[r²SCAN+rVV10] Fm-3m ThO2(111) on P63/mmc MoSe2(0001): work of separation (WoS) = 0.370 J/m², shortest interatomic distance across the interface = 3.08 angstrom, interfacial dipole = 0.00940 eV
[r²SCAN+rVV10] Ni(111)/Ta-terminated ε-TaN-type TaN(0001) stack: interfacial cleavage energy = 5.57 J/m², work of adhesion (limited to the metal's work of cohesion) = 4.94 J/m², angle of contact = 0 °, interface distance d_int = 1.87 angstrom